First-principles data

BiZr4Te3 (Pmmn) by r2SCAN+rVV10 => volume of the conventional unit cell (Z = 2) 411.5 Å³, volume per atom 25.72 Å³
ZnMgO$_2$ (R-3m) by GGA-PBE => conventional cell volume (hexagonal axes, 12 atoms) 118.7 Å³